{"compound": "BaPd2Si2(110)", "space_group": "Cmcm, No. 63", "system": "2 Si termination above BaPd2", "method": "r²SCAN", "displacement of surface silicon atoms away from the middle of the slab [angstrom]": -0.06}
{"compound": "CO2", "space_group": "P42/mnm", "system": "(001) surface, ending in CO2 over CO2", "method": "r2SCAN+rVV10", "displacement of surface carbon atoms away from the middle of the slab [angstrom]": 0.02, "displacement of surface oxygen atoms away from the middle of the slab [angstrom]": 0.03}
{"compound": "HfIn", "space_group": "P4/mmm", "system": "(101) surface, ending in HfIn over HfIn", "method": "r²SCAN", "displacement of surface hafnium atoms away from the middle of the slab [angstrom]": -0.10, "displacement of surface indium atoms away from the middle of the slab [angstrom]": 0.17}
{"compound": "rhombohedral BaBiO3(0001)", "system": "half a layer of Bi termination above BaO3", "method": "r²SCAN", "displacement of surface bismuth atoms away from the middle of the slab [angstrom]": -0.12}
{"compound": "YBO3(310)", "space_group": "Cmcm, No. 63", "system": "2 B termination above 2 O", "method": "r²SCAN", "displacement of surface boron atoms away from the middle of the slab [angstrom]": -0.46}
{"compound": "GdPd2Si(100)", "space_group": "Pnma, No. 62", "system": "Gd termination above Si", "method": "r²SCAN", "displacement of surface gadolinium atoms away from the middle of the slab [angstrom]": -0.22}
{"compound": "Ba2Cu2HfSe5(10-1)", "space_group": "C2/m, No. 12", "system": "Cu termination above Se", "method": "r2SCAN+rVV10", "displacement of surface copper atoms away from the middle of the slab [angstrom]": -0.49}
{"compound": "zircon ErVO4(100)", "system": "O termination above ErVO2", "method": "r²SCAN", "displacement of surface oxygen atoms away from the middle of the slab [angstrom]": -0.06}
{"compound": "SrGaSn(10-14)", "space_group": "P6_3/mmc, No. 194", "system": "Ga termination above Sn", "method": "r²SCAN", "displacement of surface gallium atoms away from the middle of the slab [angstrom]": -0.57}
{"compound": "C8H24Cl4N2Pb(110)", "space_group": "Cmc2_1, No. 36", "system": "half a layer of H termination above H (out of 3 H), H (out of H2Cl), C, C (out of CCl), half a layer of H, H, half a layer of H, half a layer of H, C, Cl (out of CCl), C, H, HCl (out of H2Cl), 2 H (out of 3 H), half a layer of H and Pb", "method": "r2SCAN+rVV10", "displacement of surface hydrogen atoms away from the middle of the slab [angstrom]": -0.33}
{"compound": "SmNiO3(121)", "space_group": "Pnma, No. 62", "system": "O termination above 4 O and 2 Sm", "method": "r²SCAN", "displacement of surface oxygen atoms away from the middle of the slab [angstrom]": -0.82}
{"compound": "LaSb3O9(110)", "space_group": "Cmcm, No. 63", "system": "half a layer of O termination above half a layer of Sb, half a layer of O and 2 O", "method": "r²SCAN", "displacement of surface oxygen atoms away from the middle of the slab [angstrom]": 0.34}